When Mg3NiSb (No. 164) is calculated with r2SCAN+rVV10, the volume of the unit cell (10 atoms) is 211.1 Å³ and the volume per atom is 21.11 Å³.

We ran r2SCAN on LuGe2 (No. 65) and found that its volume of the unit cell is 242.3 Å³ and its number of atoms in the cell is 12.

We ran PET-OMat-S+D3(BJ) (machine-learned potential) on ZrGe5N8 (R-3m) and found that its volume of the unit cell (hexagonal axes) is 450.3 Å³ and its number of atoms in the cell is 42.

When V2Al5Zn (No. 65) is calculated with MACE-MPA-0 (machine-learned potential), the volume of the unit cell (Z = 2) is 227.8 Å³ and the volume per atom is 14.24 Å³.

We ran PBEsol on FePd2Be15 (No. 156) and found that its volume of the unit cell (18 atoms) is 153.4 Å³.

When K2TbScTe4 (P2/m) is calculated with r2SCAN+rVV10, the volume of the unit cell (8 atoms) is 268.4 Å³.

When Fe5B6 (No. 65) is calculated with r2SCAN, the volume of the unit cell (Z = 2) is 172.7 Å³ and the volume per atom is 7.850 Å³.

We ran r2SCAN on Ba2Ag5BiSe5S (No. 8) and found that its volume of the unit cell is 724.6 Å³ and its number of formula units Z is 2.

When SiGe (No. 51) is calculated with LDA, the volume of the unit cell is 82.41 Å³, the number of formula units Z is 2 and the volume per atom is 20.60 Å³.

When Tl2PbIn2S5 (No. 8) is calculated with r2SCAN, the volume of the unit cell is 513.2 Å³ and the number of atoms in the cell is 20.

We ran rev-vdW-DF2 on Ti2V (No. 164) and found that its volume of the unit cell is 46.58 Å³ and its number of atoms in the cell is 3.

When Zr2IrCo3 (No. 166) is calculated with PET-OMat-S (machine-learned potential), the volume of the unit cell (hexagonal axes, Z = 3) is 262.2 Å³.

We ran PBE on ScTaO4 (No. 15) and found that its volume of the unit cell is 271.3 Å³ and its number of atoms in the cell is 24.

We ran r2SCAN on GaAl4AsSb4 (No. 44) and found that its volume of the unit cell is 560.1 Å³, its number of formula units Z is 2 and its volume per atom is 28.01 Å³.

We ran PBEsol on BeCo2Si (No. 123) and found that its volume of the unit cell is 37.36 Å³, its number of formula units Z is 1 and its volume per atom is 9.339 Å³.

We ran HSE06 on RuP3 (No. 2) and found that its volume of the unit cell is 240.5 Å³ and its number of formula units Z is 4.

When B2 VRu (Pm-3m) is calculated with r2SCAN, the volume of the unit cell is 26.62 Å³, the number of formula units Z is 1 and the volume per atom is 13.31 Å³.

We ran MACE-MPA-0 (machine-learned potential) on CoPt2Al4 (No. 166) and found that its volume of the unit cell (hexagonal axes, Z = 3) is 312.9 Å³.

When Ba5CaSi2O2 (No. 44) is calculated with PET-OMAD-S (machine-learned potential), the volume of the unit cell is 560.8 Å³, the number of formula units Z is 2 and the volume per atom is 28.04 Å³.

We ran r2SCAN on thortveitite-type Ca2As2O7 and found that its volume of the unit cell is 316.8 Å³ and its number of atoms in the cell is 22.

We ran MS1 on Sc2InY2N5 (I4mm) and found that its volume of the unit cell is 263.0 Å³ and its number of formula units Z is 2.

When MnIBr (No. 17) is calculated with r2SCAN+rVV10, the volume of the unit cell is 206.9 Å³ and the number of atoms in the cell is 6.

We ran MS2 on AgBaAs (No. 187) and found that its volume of the unit cell (3 atoms) is 82.81 Å³.

We ran r2SCAN on BeSi3As2 (No. 119) and found that its volume of the unit cell (12 atoms) is 232.6 Å³ and its volume per atom is 19.38 Å³.